| compound | space group | case | method | volume per atom [Å^3/atom] |
|---|---|---|---|---|
| Y3ScO6 | R-3 | - | r²SCAN | 14.1 |
| Al3Ni2 | P6_3/mmc | at a pressure of 6 GPa | r²SCAN | 13.9 |
| Mg2S4TeZn3 | R3m | (0001) plane strained biaxially by -1.5% | DFT-LDA | 21.5 |
| HfN4TiZn2 | P2/m | - | GGA-PBEsol | 10.3 |
| Cl4F2PaRb2 | C2/m | - | r2SCAN+rVV10 | 26.6 |
| Ga5LaNi | P4/mmm | - | DFT-LDA | 17.7 |
| GaHf2Nb | P4/mmm | - | r²SCAN | 19.1 |
| NaTbSe2 | R-3m | - | r2SCAN+rVV10 | 25.3 |